Calculated properties

Crystal	Space group	Theory	Remark	Result
ScGaB2N4	C2	PET-OMat-S (machine-learned potential)	-	cell volume 140.0 Å³; number of atoms in the cell 16
intermetallic LaCuZnGa2	I-4m2	HSE06 hybrid DFT	-	cell volume 193.1 Å³; number of atoms in the cell 10
pyroxene-type BiGaO3	-	r²SCANh	-	cell volume 276.6 Å³; number of atoms in the cell 20
LiSbTe2	R-3m	PET-OMAD-S+D3(BJ) (machine-learned potential)	-	cell volume (hexagonal axes) 307.8 Å³; number of formula units Z 3
intermetallic CuAl5	C2/m	r2SCAN meta-GGA	-	cell volume 181.3 Å³; number of atoms in the cell 12
LiMn2SnN	P4/mmm	r2SCAN meta-GGA	-	cell volume 67.15 Å³; number of atoms in the cell 5
CuPt-ordered Ga2PAs	-	DFT (PBEsol)	-	cell volume (hexagonal axes) 259.1 Å³; number of formula units Z 3
Sr4SiGeO8	Cmmm	rigid-ion Morse (force field)	-	cell volume 358.3 Å³; number of formula units Z 2
hafnium rhenium silicide (Hf9Re4Si)	P6_3/mmc	r2SCAN meta-GGA	-	cell volume 545.4 Å³; number of atoms in the cell 28; volume per atom 19.48 Å³
Ba6Ti4O13(O2)	P4/nmm	r²SCAN+U+rVV10	-	cell volume 706.5 Å³; number of formula units Z 2
Cs4Li4Se3S	Cm	DFT (PBEsol)	doubtful: it relaxed to a cell whose proportions differ from the given one's by over 8%	cell volume (24 atoms) 876.4 Å³
intermetallic MoPd5	P-62m	HISS	-	cell volume (6 atoms) 87.88 Å³